Computed values

the Ba-Pt-Sn compound BaPtSn in P2$_1$3 was studied in PBEsol + spin-orbit coupling, where its plasma energy equals 2.1 eV, its root mean square Fermi speed equals 0.48 ×10⁶ m/s, its coupling weighted logarithmic mean phonon energy equals 7.7 meV, its coupling weighted root mean square phonon energy equals 10 meV, its lambda times mean square phonon energy equals 19 meV² and its phonon energy below which half of lambda lies equals 8.1 meV.
dysprosium nickel borocarbide in No. 139 was studied in DFT (r2SCAN), where its plasma energy equals 4.8 eV, its root mean square Fermi speed equals 0.40 ×10⁶ m/s, its coupling weighted logarithmic mean phonon energy equals 24 meV, its coupling weighted root mean square phonon energy equals 39 meV, its lambda times mean square phonon energy equals 1100 meV² and its phonon energy below which half of lambda lies equals 22 meV.